Calculated properties

BaVI4 (space group P2/m)
functional: DSH
remark: another spin order may be lower
total spin moment: 3.0 μB per formula unit

Pr$_3$O$_4$Br (space group Cmcm)
functional: DFT (r2SCAN)
remark: 4f moments left out
total spin moment per formula unit: 0.00 μB

rutile-type CrO$_2$
functional: AM05
remark: not the ground state
magnetic moment per formula unit: 0.00 μB

BaMgAs (space group I4/mmm)
functional: DFT (r2SCAN)
total spin moment: 0.00 μB/formula unit

WVO4 (space group Imm2)
functional: DFT-PBEsol
remark: another spin order may be lower
total magnetic moment: 2.06 μB per formula unit

SrMn$_2$F$_{10}$ (space group Pc)
functional: DFT (r2SCAN)
remark: another spin order may be lower
total magnetic moment per formula unit: 6.01 μB

NpCl$_2$F$_5$ (space group P$\bar{1}$)
functional: r2SCAN+rVV10
magnetic moment: 0.00 μB per formula unit

V2Si (space group Pnma)
functional: DFT (r2SCAN)
total magnetic moment: 0.00 μB per formula unit

Sc$_2$BC$_2$F (space group Pnma)
functional: DFT (r2SCAN)
net magnetic moment: 0.00 μB/formula unit

Cr3CoNiSiC (space group F-43m)
functional: DFT (r2SCAN)
remark: the magnetic order is undecided
net magnetisation per formula unit: 0.55 μ_B

RbOH (space group Pnma)
functional: DFT (r2SCAN)
magnetic moment: 0.00 μB per formula unit

Li$_{13}$InNb$_{14}$O$_{28}$ (space group P$\bar{3}$)
functional: DFT (r2SCAN)
total magnetic moment: 0.00 μB/formula unit

LiInAlSi$_2$N$_5$ (space group P2$_1$)
functional: hybrid DFT (HSE06)
magnetic moment per formula unit: 0.00 μB

CsKCoF$_5$ (space group Cmcm)
functional: PBE+U
total spin moment per formula unit: 0.00 μB

IrO2 (space group P42/mnm)
functional: vdW-DF2
total spin moment: 0.00 μB/formula unit

HfZrSn$_2$O$_8$ (space group P2)
functional: DFT (r2SCAN)
net magnetisation per formula unit: 0.00 μ_B

Ca3TeO6 (space group P21/c)
functional: DFT (r2SCAN)
total magnetic moment: 0.00 μB per formula unit

Ni$_3$Fe (space group I4/mmm)
functional: DFT-PBE
total magnetic moment: 4.57 μB per formula unit

Pa$_2$HO$_3$ (space group P$\bar{4}$m2)
functional: DFT (r2SCAN)
magnetic moment: 2.95 μB per formula unit

Ga2PSe (space group R3m)
functional: r2SCAN+rVV10
total magnetic moment: 0.00 μB per formula unit

tetragonal SrRuO$_3$ (space group I4/mcm)
functional: hybrid DFT (HSE06)
magnetic moment per formula unit: 2.0 μB

GaCrTeO$_6$ (space group P4$_2$nm)
functional: r2SCAN+U
magnetic moment: 0.00 μB per formula unit

BiCd$_3$I$_3$ (space group R3m)
functional: r2SCAN+rVV10
magnetic moment: 0.00 μB/formula unit

GdPd$_2$Au$_3$ (space group Imm2)
functional: DFT (r2SCAN)
magnetic moment: 7.05 μB per formula unit

Co$_4$Ni$_3$Ir (space group P2/m)
functional: SCAN+rVV10
remark: another spin order may be lower
net magnetisation per formula unit: 9.70 μ_B

Na$_7$AgTe$_4$ (space group P4$_2$/nmc)
functional: r2SCAN+rVV10
magnetic moment: 0.00 μB/formula unit

rhombohedral As$_2$Te$_3$
functional: r2SCAN+rVV10
total spin moment: 0.00 μB/formula unit

Yb$_3$SiO (space group Pnma)
functional: r2SCAN+rVV10
magnetic moment: 0.00 μB/formula unit

FeNiPtGe (space group Pmmm)
functional: DFT (r2SCAN)
magnetic moment per formula unit: 0.00 μB

ErMo$_2$Si$_2$C (space group P4/mmm)
functional: DFT (r2SCAN)
remark: 4f moments left out
total magnetic moment: 0.00 μB per formula unit

TiFe$_4$Pd (space group F$\bar{4}$3m)
functional: DFT (r2SCAN)
remark: doubtful
magnetic moment per formula unit: 9.34 μB

Ti$_2$Fe$_2$Zn (space group Immm)
functional: DFT (r2SCAN)
magnetic moment: 1.53 μB/formula unit